{"formula": "TaV₂C₂ (tantalum vanadium carbide)", "sg": "C2", "xc": "DFT (r2SCAN)", "cell volume [Å³]": 445.6, "number of formula units Z": 8}
{"formula": "Hf-Al compound HfAl₂", "sg": "Cmmm", "xc": "DFT (r2SCAN)", "cell volume [Å³]": 209.0, "number of atoms in the cell": 12, "volume per atom [Å³]": 17.42}
{"formula": "Au₂HfSSe₂", "sg": "C2/m", "xc": "rSCAN", "cell volume (Z = 4) [Å³]": 565.3}
{"formula": "AuGaTe2", "sg": "P1", "xc": "PET-MAD-S 1.6 (machine-learned potential)", "cell volume (Z = 2) [Å³]": 241.7, "volume per atom [Å³]": 30.21}
{"formula": "Pt-Au-Zn compound PtAu₂Zn₆", "sg": "Fmmm", "xc": "DFT (r2SCAN)", "cell volume [Å³]": 532.8, "number of formula units Z": 4}
{"formula": "LaBiGa₂O₆ (lanthanum bismuth gallium oxide)", "sg": "R3", "xc": "DFT-LDA", "cell volume (hexagonal axes, Z = 3) [Å³]": 343.9, "volume per atom [Å³]": 11.46}
{"formula": "Fr₄AuBr₃ (francium gold bromide)", "sg": "Cmmm", "xc": "PET-MAD-S 1.6 (machine-learned potential)", "cell volume (Z = 2) [Å³]": 789.0, "volume per atom [Å³]": 49.31}
{"formula": "Li₂O (lithium oxide)", "sg": "P4₂/mnm", "xc": "hybrid DFT (HSE06)", "cell volume [Å³]": 55.66, "number of atoms in the cell": 6}
{"formula": "Cd₂SSe", "sg": "Pmm2", "xc": "Stillinger-Weber (force field)", "cell volume (12 atoms) [Å³]": 314.8}
{"formula": "α-quartz SiO₂", "sg": "P3₂21", "xc": "PET-MAD-S 1.6 (machine-learned potential)", "cell volume [Å³]": 113.9, "number of atoms in the cell": 9}
{"formula": "SnTa2O6", "sg": "C2/c", "xc": "DFT (r2SCAN)", "cell volume (36 atoms) [Å³]": 467.6}
{"formula": "Sc2AuCu", "sg": "Fm-3m", "xc": "hybrid DFT (HSE06)", "cell volume (Z = 4) [Å³]": 295.7, "volume per atom [Å³]": 18.48}
{"formula": "GaBNP", "sg": "P-6m2", "xc": "PBE+D3(BJ)", "cell volume (Z = 1) [Å³]": 59.56}
{"formula": "Ba-Ru-Ga compound BaRuGa₃", "sg": "I4mm", "xc": "DFT (r2SCAN)", "cell volume [Å³]": 234.7, "number of formula units Z": 2}
{"formula": "Sc-Pt-Ni-Ga compound Sc₄PtNi₂Ga", "sg": "R-3m", "xc": "SCAN+rVV10", "cell volume (hexagonal axes, 24 atoms) [Å³]": 399.9}
{"formula": "Ba₃N₂ (barium nitride)", "sg": "R-3c", "xc": "r2SCAN+rVV10", "cell volume (hexagonal axes, Z = 6) [Å³]": 778.8}
{"formula": "Bi₃SCl₇", "sg": "P3m1", "xc": "r2SCAN+D4", "cell volume (Z = 1) [Å³]": 336.1}
{"formula": "In₃P₂As", "sg": "Imm2", "xc": "PET-MAD-S 1.6 (machine-learned potential)", "cell volume [Å³]": 319.1, "number of atoms in the cell": 12}
{"formula": "InSb (indium antimonide)", "sg": "Pmmn", "xc": "DFT (PBE)", "cell volume (4 atoms) [Å³]": 112.8}
{"formula": "Rb₂ZnCdOSe₂", "sg": "Cm", "xc": "mBEEF", "cell volume [Å³]": 372.0, "number of atoms in the cell": 14}
{"formula": "K₃VO₂(SO₄)₂", "sg": "P2₁", "xc": "DFT (r2SCAN)", "cell volume [Å³]": 516.8, "number of atoms in the cell": 32}
{"formula": "Rh-Ni-Pt compound Rh₁₀NiPt", "sg": "I4/mmm", "xc": "DFT (PBEsol)", "cell volume [Å³]": 321.8, "number of atoms in the cell": 24, "volume per atom [Å³]": 13.41}
{"formula": "AuSbS₂", "sg": "C2/m", "xc": "PBE+D3", "cell volume [Å³]": 171.0, "number of atoms in the cell": 8}
{"formula": "V₂SSe₃", "sg": "P3m1", "xc": "PBE+D3(BJ)", "cell volume (6 atoms) [Å³]": 111.3, "volume per atom [Å³]": 18.54}